Computed values

PET-OMat-S (machine-learned potential) gives monoclinic Al$_4$B$_2$N$_4$AsP (space group Cm) a lowest zone-center optical phonon frequency (negative if imaginary) of 149.2 cm⁻¹.
SevenNet-l3i5 (machine-learned potential) predicts that orthorhombic Ru$_2$ZnAl$_3$ (space group Cmmm) has a lowest zone-center optical phonon frequency (negative if imaginary) of 53.33 cm⁻¹.
DFT (r2SCAN) predicts that orthorhombic CsCuCdS$_2$ (space group Cmme) (in the unit cell of CsCuCdSe$_2$) has a lowest zone-center optical phonon frequency (negative if imaginary) of 13.24 cm⁻¹, a direction-averaged optical dielectric constant of 4.279 and a mean long-wavelength refractive index of 2.068.
DFT (r2SCAN) gives MnPt2Al (space group Cmmm) (remark: not the ground state) a lowest zone-center optical phonon frequency (negative if imaginary) of 28.30 cm⁻¹.